First-principles data

CaCuO₂ [Cmcm] / GGA-PBEsol / magnetic moment per formula unit 0.00 μB
K2Nb3SbO11 [P1] / r²SCAN / magnetic moment per formula unit 0.00 μB
NiC₆Bi₂ [R3̄m] / r²SCAN+rVV10 / magnetic moment per formula unit 0.00 μB
AuTaSbS5 [P4/nmm] / r²SCAN+rVV10 / magnetic moment per formula unit 0.00 μB
MnRu2As [Fm-3m] / WC (remark: other calculations of this phase find no net moment) / magnetic moment per formula unit 3.92 μB
TlCuMgCdS4 [I-4] / r²SCAN+rVV10 / magnetic moment per formula unit 0.00 μB
RbTlGa₂Te₃ [C2/m] / r²SCAN+rVV10 / magnetic moment per formula unit 0.00 μB
NaAcPo₂ [R3̄m] / HSE / magnetic moment per formula unit 0.00 μB
MgGdGa [P6̄2m] / GGA-PBEsol (remark: other calculations of this phase find no net moment) / magnetic moment per formula unit 7.03 μB
Li₃Ru₆Zn₂P₆ [I4/mmm] / r²SCAN / magnetic moment per formula unit 0.00 μB
Li₃GaSiO₅ [Pna2₁] / r²SCAN / magnetic moment per formula unit 0.00 μB
AcCo₂Ge₂ [I4/mmm] / r²SCAN / magnetic moment per formula unit 0.00 μB